Computed values

r2SCAN run on orthorhombic Ni4ZrSc2Ge2Si2 [#71] finished: EFG Vzz (Ge) = 8.19 ×10²¹ V/m², asymmetry parameter η of the Ge EFG tensor = 0.26, Ge quadrupolar coupling constant CQ (absolute value) = 38.8 MHz, highest Ge NQR frequency = 6.43 MHz, EFG Vzz (Si) = -1.99 ×10²¹ V/m², asymmetry parameter η of the Si EFG tensor = 0.60
r2SCAN run on tetragonal RhCoW2 [#123] finished: R(450 nm) = 56 %, R(550 nm) = 61 %, R(633 nm) = 61 %, R(650 nm) = 61 %
HSE06 run on orthorhombic PuAgFrSe3 [#63] finished: calculated min. direct gap = 1.19 eV
HSE06 run on α-V2Mg2O7 [#14], (001) face, terminated by O (out of MgVO), with a half-occupied layer of O, MgV (out of MgVO) and O beneath, from the bulk band edges finished: conduction band minimum below the vacuum level = 4.5 eV
HSE06+D3 run on monoclinic SnCr2Te5 [#11] (remark: the magnetic order is undecided) finished: site magnetic moment (max.) = 3.39 μB, volume magnetization μ0M = 0.01 T, energetic preference for ferromagnetism over the lowest-lying alternative ordering = -1 meV per magnetic atom
r²SCAN+rVV10 run on monoclinic AcY2Rb3Te6 [#12] finished: ⟨V_Bader⟩(Rb) = 30.1 Å^3, ⟨V_Bader⟩(Y) = 16.9 Å^3, ⟨V_Bader⟩(Ac) = 27.3 Å^3, ⟨V_Bader⟩(Te) = 52.5 Å^3
PBEsol+SOC run on cubic CdKF3 [#221] finished: calculated energy gap = 2.9 eV
SevenNet-0 (machine-learned potential) run on BaPt2Ga2 [I4/mmm] finished: volume per atom = 22 Å3/atom
r2SCAN run on monoclinic GaTi8Si2 [#12] finished: net magnetization = 0.0 Bohr magnetons per atom
r²SCAN+rVV10 run on cubic Ag3Ge2Si3P6 [#217] finished: B0 = 84 GPa
r2SCAN run on hexagonal Bi4Rh6Sr [#187] finished: heat of formation = -0.2 eV/atom
r2SCAN run on tetragonal Pd2RhCr [#123] finished: spectral width of the indefinite-permittivity range = 0.00 eV, average interband contribution to Im(ε) in the 800–2500 nm range = 58
PET-OMat-S (machine-learned potential) run on orthorhombic InCu2BaS4 [#23] finished: wavenumber of the lowest-lying optical phonon at the Brillouin zone centre (negative if imaginary) = 37.55 cm-1
r²SCAN+rVV10 run on monoclinic Bi4As3S [#6] finished: volume per atom = 27 Å3/atom
PBEsol run on tetragonal CuTiZr [#129] finished: wavenumber of the lowest-lying optical phonon at the Brillouin zone centre (negative if imaginary) = 84.07 cm-1, phonon-limited in-plane resistivity ρab at room temperature = 29.96 μΩ·cm, c-axis resistivity due to electron-phonon scattering at room temperature = 44.84 μΩ·cm, e-ph coupling constant = 0.426, electron mean free path λ (300 K) = 4.955 nm
r2SCAN run on La3LuBeS7 [P63] finished: first-neighbor distance r(Be–S) = 2.14 Å, first-neighbor distance r(Lu–S) = 2.63 Å, first-neighbor distance r(La–S) = 2.78 Å
r²SCAN+rVV10 run on orthorhombic InAsSe3 [#62] finished: volume per atom = 27 Å3/atom
r²SCAN + spin-orbit coupling run on monoclinic Se2S [#5], electrons as charge carriers finished: max. power factor/τ (Seebeck magnitude ≥ 100 μV/K, T = 300 K) = 9.3 ×10¹⁰ W/(m K² s)
HSE06 run on Ag2(HF)2(HF2)F2 [C2/c] finished: maximum absolute local magnetic moment on Ag (atomic-sphere integration) = 0.34 μB
r2SCAN run on trigonal VRuCaO6 [#163] finished: electron effective mass m* = 7.70 m0
HSE06 run on orthorhombic SnCaBa [#62] finished: a = 8.893 Å, cell parameter along the b axis = 5.316 Å, lattice constant c = 9.737 Å, ρ_calc = 4.273 g/cm^3, mean nearest-neighbor separation = 3.380 Å, shortest nearest-neighbor distance = 3.262 Å
r2SCAN run on Y5In [P4/mmm] finished: wavenumber of the lowest-lying optical phonon at the Brillouin zone centre (negative if imaginary) = 59.03 cm-1
r2SCAN run on tetragonal Au4Cr [#87], calculated at 300 K (remark: metallic, and in good metals electrons carry most of the heat; the lattice part leaves out scattering by electrons, so may be too high) finished: carrier thermal conductivity LσT at room temperature calculated with PBEsol = 92 W/(m K), κ_lat = 1.7 W/(m K), isotopically pure lattice thermal conductivity = 1.7 W/(m K), κL at 100 nm grain size = 1.4 W/(m K), phonon thermal diffusivity = 0.74 mm²/s, heat capacity at constant volume (Cv) = 2.37 MJ/(m³ K), mode-heat-capacity-weighted average anharmonic linewidth as a percentage of frequency = 3.6
r²SCAN+rVV10 run on triclinic Cd4AuAlB4F28 [#2] finished: net magnetization = 0.0 Bohr magnetons per atom